Task: estimate the r²SCAN+rVV10 result for alpha-SnS [Pnma] (at 300 K).
Answer: median speed of the phonons responsible for heat conduction along the easiest heat-flow direction 1.2 km/s and median relaxation time τ of the heat carriers in the direction of maximum thermal conductivity 8.4 ps

Task: estimate the r²SCAN+rVV10 result for CsSmSiS$_4$ [P2$_1$2$_1$2$_1$] (calculated at 600 K).
Answer: median speed of the phonons responsible for heat conduction along the hardest heat-flow direction 1.2 km/s and κ-weighted median phonon lifetime for transport along the least conductive direction 6.9 ps